Computed values

[r2SCAN] tetragonal lead titanium oxide [P4mm, #99]: lowest zone-centre optic mode frequency (negative when imaginary) = 98.85 cm^-1